{"compound": "As1 In2 P1", "space_group": "P3m1", "method": "LDA", "unit cell volume [Å³]": 104.9, "number of formula units Z": 1, "volume per atom [Å³]": 26.23}
{"compound": "ordered HgSe0.8Te0.2", "space_group": "R-3m", "method": "PBEsol", "volume of the conventional unit cell (hexagonal axes) [Å³]": 709.1, "number of atoms in the cell": 30}
{"compound": "K3Sb", "space_group": "P63/mmc", "method": "r2SCAN", "unit cell volume [Å³]": 344.1, "number of atoms in the cell": 8, "volume per atom [Å³]": 43.01}
{"compound": "MgFe2O4", "space_group": "Imma", "method": "revPBE+D3", "remark": "D3 may have made this false", "conventional cell volume [Å³]": 291.2, "number of atoms in the cell": 28}
{"compound": "Al2 In1 P3", "space_group": "C2/m", "method": "r2SCAN", "unit cell volume [Å³]": 540.4, "number of formula units Z": 4}
{"compound": "NaBeAs", "space_group": "P63/mmc", "method": "r2SCAN", "cell volume (6 atoms) [Å³]": 112.0}
{"compound": "Na1 Np1 Pa1 Se4", "space_group": "Imma", "method": "r2SCAN+rVV10", "conventional cell volume (Z = 4) [Å³]": 890.7}
{"compound": "Ge2 Mg1 O4 Zn1", "space_group": "Pmm2", "method": "r2SCAN+D3(BJ)", "volume of the conventional unit cell [Å³]": 92.65, "number of formula units Z": 1, "volume per atom [Å³]": 11.58}
{"compound": "Mg1 S1 Se1 Zn1", "space_group": "P3m1", "method": "LDA", "unit cell volume [Å³]": 87.24, "number of formula units Z": 1}
{"compound": "Cu4 Si4 Zr3", "space_group": "Immm", "method": "r2SCAN", "unit cell volume [Å³]": 326.5, "number of formula units Z": 2}
{"compound": "Ga1 Mg3", "space_group": "Pm-3m", "method": "PET-OMat-S (machine-learned potential)", "cell volume V (4 atoms) [Å³]": 81.93}
{"compound": "indium arsenate (InAsO4)", "space_group": "I41/amd", "method": "HSE06", "volume of the conventional unit cell (Z = 4) [Å³]": 291.3, "volume per atom [Å³]": 12.14}